First-principles data

compound, symmetry, functional, remark, result
Sn3Pb6Si, R3m, hybrid DFT (HSE06), -, unit-cell volume (hexagonal axes) 1120 Å³; number of formula units Z 3
VWCrN3, "P3m1, No. 156", DFT (r2SCAN), "doubtful: the cells may be in different spin or electronic states, so their differences needn't come from the stated change", unit-cell volume 54.20 Å³; number of atoms in the cell 6
CsFeO2, "P41212, No. 92", DFT (PBE), -, unit-cell volume (16 atoms) 302.9 Å³
Cs4Ti3Cl10, "Cmce, No. 64", r2SCAN+U, -, unit-cell volume (Z = 4) 2109 Å³
Ca2IrTaO6, "P21/c, No. 14", DFT (PBEsol), -, unit-cell volume (20 atoms) 233.0 Å³
Fe2PtNi9, "Cmmm, No. 65", EAM (force field), -, unit-cell volume 266.6 Å³; number of formula units Z 2; volume per atom 11.11 Å³
fluorite-type SnO2, -, DFT (r2SCAN), doubtful, unit-cell volume 130.1 Å³; number of atoms in the cell 12; volume per atom 10.84 Å³
YCuC, "P42/mmc, No. 131", DFT (r2SCAN), -, unit-cell volume (Z = 2) 94.78 Å³; volume per atom 15.80 Å³
TaNb5In2, "I4/mmm, No. 139", HISS, -, unit-cell volume (16 atoms) 297.7 Å³; volume per atom 18.61 Å³
W3Ru3Cd, "Cm, No. 8", DFT (r2SCAN), -, unit-cell volume (154 atoms) 2416 Å³
TiMo3Se6Te2, "Imm2, No. 44", r2SCAN+D3(BJ), -, unit-cell volume (Z = 2) 528.5 Å³; volume per atom 22.02 Å³
HfWO4, "P4/nmm, No. 129", DFT (LDA), -, unit-cell volume (12 atoms) 119.6 Å³; volume per atom 9.970 Å³
InAl3As4, "I4/mmm, No. 139", PET-MAD-S 1.6 (machine-learned potential), -, unit-cell volume 312.4 Å³; number of atoms in the cell 16
MgZnO2, "I-42d, No. 122", SevenNet-0 (machine-learned potential), -, unit-cell volume 197.9 Å³; number of atoms in the cell 16
Sr4Cu2Mn3O8Se2, "I4/mmm, No. 139", DFT (r2SCAN), -, unit-cell volume 534.7 Å³; number of formula units Z 2
Cu2BeGeS4, "I-42m, No. 121", r2SCAN+rVV10, -, unit-cell volume (Z = 2) 271.5 Å³